Computed values

Compound; Space group; Functional; Result
Pt6AuAs; Fm-3m; SCAN+rVV10; "conventional cell volume (Z = 4) 485.1 Å³; volume per atom 15.16 Å³"
TiP4; Cmmm; HSE06+D3(BJ); "conventional cell volume 151.2 Å³; number of atoms in the cell 10"
Zr6FeNi2; I4/mcm; DFT-PBE; "conventional cell volume (36 atoms) 664.9 Å³; volume per atom 18.47 Å³"
BaRhGe3; I4mm; DFT-PBEsol; "conventional cell volume 206.4 Å³; number of atoms in the cell 10"
V4Ru4Ni5; I4/m; DFT (r2SCAN); conventional cell volume (26 atoms) 318.9 Å³
Nb3Ni3B2P; P-62m; DFT (r2SCAN); "conventional cell volume 104.9 Å³; number of formula units Z 1; volume per atom 11.66 Å³"
rock-salt ScSb; Fm-3m; DFT-PBEsol; "conventional cell volume (Z = 4) 196.6 Å³; volume per atom 24.58 Å³"
SrCO3; P2_1/m; SevenNet-l3i5 (machine-learned potential); "conventional cell volume 139.7 Å³; number of atoms in the cell 10"